Computed values

| crystal | symmetry | method | result |
|---|---|---|---|
| CdUO4 | Cmmm | r2SCAN meta-GGA | rms displacement at 298 K (O, a) 0.099 Å; rms displacement at 298 K (O, b) 0.115 Å; rms displacement at 298 K (O, c) 0.090 Å |
| YNi2SbO6 | R3 | r2SCAN+U | rms displacement at 298 K (Y, c) 0.068 Å; rms displacement at 298 K (Y, perpendicular to c) 0.067 Å; rms displacement at 298 K (Ni, c) 0.070 Å; rms displacement at 298 K (Ni, perpendicular to c) 0.066 Å; rms displacement at 298 K (Sb, c) 0.055 Å; rms displacement at 298 K (Sb, perpendicular to c) 0.053 Å |
| FeCuAgF₆ | C2/c | r2SCAN+U | rms displacement at 298 K (Ag, a) 0.142 Å; rms displacement at 298 K (Ag, b) 0.136 Å; rms displacement at 298 K (Ag, c) 0.120 Å; rms displacement at 298 K (Cu, a) 0.112 Å; rms displacement at 298 K (Cu, b) 0.105 Å; rms displacement at 298 K (Cu, c) 0.149 Å |
| CoZrP | Pnma | r2SCAN meta-GGA | rms displacement at 298 K (P, a) 0.059 Å; rms displacement at 298 K (P, b) 0.056 Å; rms displacement at 298 K (P, c) 0.068 Å |
| TlPb2Cl5 | P21/c | r2SCAN+rVV10 | rms displacement at 298 K (Cl, a) 0.143 Å; rms displacement at 298 K (Cl, b) 0.143 Å; rms displacement at 298 K (Cl, c) 0.152 Å |
| In₂FeSe₄ | I-42m | r2SCAN+rVV10 | rms displacement at 298 K (Fe, c) 0.112 Å; rms displacement at 298 K (Fe, perpendicular to c) 0.131 Å; rms displacement at 298 K (In, c) 0.125 Å; rms displacement at 298 K (In, perpendicular to c) 0.114 Å; rms displacement at 298 K (Se, c) 0.113 Å; rms displacement at 298 K (Se, perpendicular to c) 0.122 Å |
| ordered BaSe₁.₅S₀.₅ | P1 | r2SCAN+rVV10 | rms displacement at 298 K (Ba, a) 0.128 Å; rms displacement at 298 K (Ba, b) 0.129 Å; rms displacement at 298 K (Ba, c) 0.119 Å; rms displacement at 298 K (Se, a) 0.139 Å; rms displacement at 298 K (Se, b) 0.129 Å; rms displacement at 298 K (Se, c) 0.139 Å |
| ZrGeTeSe₃ | Cmc2₁ | r2SCAN+rVV10 | rms displacement at 298 K (Zr, a) 0.077 Å; rms displacement at 298 K (Zr, b) 0.101 Å; rms displacement at 298 K (Zr, c) 0.086 Å; rms displacement at 298 K (Ge, a) 0.093 Å; rms displacement at 298 K (Ge, b) 0.111 Å; rms displacement at 298 K (Ge, c) 0.093 Å |
| Ho2Zn(SO4)2(TeO3)2 | P-1 | r2SCAN meta-GGA | rms displacement at 298 K (Ho, a) 0.080 Å; rms displacement at 298 K (Ho, b) 0.077 Å; rms displacement at 298 K (Ho, c) 0.078 Å; rms displacement at 298 K (Zn, a) 0.084 Å; rms displacement at 298 K (Zn, b) 0.098 Å; rms displacement at 298 K (Zn, c) 0.088 Å |
| Ba2CuTeO6 | I4/mmm | r2SCAN meta-GGA | rms displacement at 298 K (Ba, c) 0.083 Å; rms displacement at 298 K (Ba, perpendicular to c) 0.073 Å; rms displacement at 298 K (Cu, c) 0.099 Å; rms displacement at 298 K (Cu, perpendicular to c) 0.063 Å; rms displacement at 298 K (Te, c) 0.061 Å; rms displacement at 298 K (Te, perpendicular to c) 0.054 Å |
| Ba2RhO3F | P4/nmm | r2SCAN meta-GGA | rms displacement at 298 K (F, c) 0.133 Å; rms displacement at 298 K (F, perpendicular to c) 0.130 Å |
| GaBi₃S₆ | Cmc2₁ | r2SCAN+rVV10 | rms displacement at 298 K (S, a) 0.106 Å; rms displacement at 298 K (S, b) 0.108 Å; rms displacement at 298 K (S, c) 0.103 Å |
| ordered MgSn₀.₅Ge₀.₅N₂ | Pmn2₁ | r2SCAN meta-GGA | rms displacement at 298 K (Ge, a) 0.057 Å; rms displacement at 298 K (Ge, b) 0.058 Å; rms displacement at 298 K (Ge, c) 0.058 Å; rms displacement at 298 K (N, a) 0.069 Å; rms displacement at 298 K (N, b) 0.067 Å; rms displacement at 298 K (N, c) 0.070 Å |
| SrSc4Si5O17 | P21/m | r2SCAN meta-GGA | rms displacement at 298 K (Sr, a) 0.083 Å; rms displacement at 298 K (Sr, b) 0.088 Å; rms displacement at 298 K (Sr, c) 0.085 Å; rms displacement at 298 K (Sc, a) 0.066 Å; rms displacement at 298 K (Sc, b) 0.068 Å; rms displacement at 298 K (Sc, c) 0.064 Å |
| Sm₂BaO₄ | Pnma | r2SCAN meta-GGA | rms displacement at 298 K (O, a) 0.092 Å; rms displacement at 298 K (O, b) 0.079 Å; rms displacement at 298 K (O, c) 0.089 Å |
| GaTaO4 | Pnc2 | r2SCAN meta-GGA | rms displacement at 298 K (O, a) 0.069 Å; rms displacement at 298 K (O, b) 0.072 Å; rms displacement at 298 K (O, c) 0.073 Å |
| Y₃BO₃S₃ | P-1 | r2SCAN meta-GGA | rms displacement at 298 K (O, a) 0.089 Å; rms displacement at 298 K (O, b) 0.098 Å; rms displacement at 298 K (O, c) 0.089 Å; rms displacement at 298 K (S, a) 0.082 Å; rms displacement at 298 K (S, b) 0.080 Å; rms displacement at 298 K (S, c) 0.079 Å |
| Al4GeO8 | C2/m | r2SCAN meta-GGA | rms displacement at 298 K (O, a) 0.067 Å; rms displacement at 298 K (O, b) 0.060 Å; rms displacement at 298 K (O, c) 0.066 Å |
| CoNiCa₂Si₄O₁₂ | C2 | r2SCAN+U | rms displacement at 298 K (O, a) 0.079 Å; rms displacement at 298 K (O, b) 0.082 Å; rms displacement at 298 K (O, c) 0.077 Å |
| orthorhombic WMgPb₂O₆ | - | r2SCAN meta-GGA | rms displacement at 298 K (Pb, a) 0.099 Å; rms displacement at 298 K (Pb, b) 0.119 Å; rms displacement at 298 K (Pb, c) 0.096 Å; rms displacement at 298 K (Mg, a) 0.081 Å; rms displacement at 298 K (Mg, b) 0.072 Å; rms displacement at 298 K (Mg, c) 0.084 Å |
| Bi2SiO5 | C2/c | r2SCAN meta-GGA | rms displacement at 298 K (Bi, a) 0.099 Å; rms displacement at 298 K (Bi, b) 0.095 Å; rms displacement at 298 K (Bi, c) 0.108 Å; rms displacement at 298 K (Si, a) 0.088 Å; rms displacement at 298 K (Si, b) 0.082 Å; rms displacement at 298 K (Si, c) 0.104 Å |
| BiCoO(PO4) | P21/c | r2SCAN+U | rms displacement at 298 K (Bi, a) 0.082 Å; rms displacement at 298 K (Bi, b) 0.075 Å; rms displacement at 298 K (Bi, c) 0.082 Å; rms displacement at 298 K (Co, a) 0.076 Å; rms displacement at 298 K (Co, b) 0.083 Å; rms displacement at 298 K (Co, c) 0.083 Å |
| Cs3Na2SnP3 | Cmce | r2SCAN+rVV10 | rms displacement at 298 K (Sn, a) 0.101 Å; rms displacement at 298 K (Sn, b) 0.101 Å; rms displacement at 298 K (Sn, c) 0.107 Å; rms displacement at 298 K (P, a) 0.113 Å; rms displacement at 298 K (P, b) 0.115 Å; rms displacement at 298 K (P, c) 0.126 Å |
| In₇Te₁₀ | R32 | r2SCAN+rVV10 | rms displacement at 298 K (In, c) 0.133 Å; rms displacement at 298 K (In, perpendicular to c) 0.141 Å; rms displacement at 298 K (Te, c) 0.153 Å; rms displacement at 298 K (Te, perpendicular to c) 0.143 Å |